Computed values

We ran DFT (r2SCAN) on Al2La8Pd [C2/m, monoclinic] and found that its modulus of rigidity (G) is 14.2 GPa, its Young's modulus of elasticity is 37.8 GPa, its Poisson's coefficient ν is 0.33, its density ρ is 6.19 g/cm^3, its bulk modulus B is 36.0 GPa and its elastic anisotropy (universal index) is 1.7.
When CeCsNaSe3 [P2_1/m, monoclinic] is calculated with r2SCAN + SOC, the energy separation of the spin-split valence bands is 0.00 meV, the valence-band spin-splitting coefficient α is 0.00 eV Å, the SOC-induced conduction-band spin splitting is 0.00 meV and the spin-splitting coefficient α for conduction electrons is 0.00 eV Å.
We ran r2SCAN with HSE06 band edges on the N_Al defect in chalcopyrite Ga0.5Al0.5N and found that its charge-state transition level (2+/1+) referenced to the VBM is 1.18 eV, its charge-state transition level (2+/1+) under the CBM is 3.05 eV, its charge-state transition level (1+/0) referenced to the VBM is 2.41 eV, its charge-state transition level (1+/0) under the CBM is 1.82 eV, its charge-state transition level (0/1−) referenced to the VBM is 2.62 eV and its charge-state transition level (0/1−) under the CBM is 1.61 eV.
When B2MgNi5 [Immm, orthorhombic] is calculated with Meep, on r2SCAN, the wire-grid polarizer extinction ratio at 365 nm is 25.8 dB and the transmittance of the wire-grid polariser at a wavelength of 365 nm is 66 %.
When PdTiZr [P4/nmm, tetragonal] (ε_biax = +1.6% in the (001) plane, all other strains zero) is calculated with EAM (force field) (remark: doubtful: it relaxed to a cell whose proportions differ from the given one's by over 8%), the min. optical phonon freq. at Γ (imag. as negative) is 83.10 cm-1.
When BiCs2O4Tl [I-4, tetragonal] is calculated with DFT (r2SCAN), the E_hull is 74 meV atom⁻¹, the atomization energy per atom is 3.33 eV per atom, the density ρ is 6.54 g/cm^3 and the energy of formation including the spin-orbit interaction is -1.135 eV per atom.
When the Cd_Cs defect in CdCsErTe3 [Cmcm, orthorhombic] (optimal growth conditions for forming the defect) is calculated with r2SCAN+rVV10 with HSE06 band edges, the formation energy (E_F = E_g/2) is 1.25 eV.
We ran r2SCAN+rVV10 with HSE06 band edges on the Vac_I defect in Ba3I2S4 [C2/c, monoclinic] and found that its charge-state transition level (1+/1−) referenced to the VBM is 1.15 eV and its charge-state transition level (1+/1−) under the CBM is 2.10 eV.
When LaPtSi [I4_1md, tetragonal] is calculated with DFT-PBEsol (remark: without LO-TO splitting), the maximum zone-center phonon frequency (no LO-TO splitting) is 339 cm-1.
When Nb3VAu2 [P1] is calculated with DFT-PBEsol, the atomic volume is 17 Å^3/atom.
When Pm-3n W(100) on C2/c NdB3O6(10-1) is calculated with r2SCAN+rVV10, the shortest distance across the interface is 2.15 Å and the interface dipole potential is 1.77 eV.
We ran DFT (r2SCAN) on Sr2YBiO6 [P21/c] (at 600 K) and found that its median MFP of heat-carrying phonons is 20 nm, its median group velocity v_g of the heat carriers is 2.9 km/s and its median heat-carrier lifetime is 5.3 ps.